DFT results

Crystal & Symmetry & Theory & Remark & E$_{hull}$ [meV atom⁻¹] & ρ [g/cm³] & E$_{form}$ (SOC) [eV atom⁻¹] \\
\hline
barium dysprosium bismuth oxide Ba$_2$DyBiO$_6$ & Fm-3m & r2SCAN meta-GGA & 4f levels left out & 6 & 7.74 & -2.637 \\